DFT results

Crystal  Symmetry  Functional  Result
Mo4WNb2Ta  P2/m  r²SCAN+SOC  unit cell volume 131.4 Å³; number of atoms in the cell 8; volume per atom 16.43 Å³
Mo3Tl2O12  R-3  r²SCAN+U  unit cell volume (hexagonal axes) 2021 Å³; number of formula units Z 6
CrAlLi2S4  P-3m1  PBE  unit cell volume 126.9 Å³; number of atoms in the cell 8
Ni6Co7W13  R-3m  PBE  volume of the conventional unit cell (hexagonal axes) 1025 Å³; number of atoms in the cell 78; volume per atom 13.14 Å³
Au4LaCs  P6/mmm  r2SCAN  volume of the conventional unit cell 177.0 Å³; number of atoms in the cell 6
Al3InP3As  Pmm2  PBEsol  volume of the unit cell 177.3 Å³; number of atoms in the cell 8
chalcopyrite ZnGeP2  -  PBEsol  volume of the conventional unit cell 315.3 Å³; number of atoms in the cell 16
Cs2Nb3F9  C2/m  r2SCAN  cell volume (Z = 4) 1103 Å³; volume per atom 19.70 Å³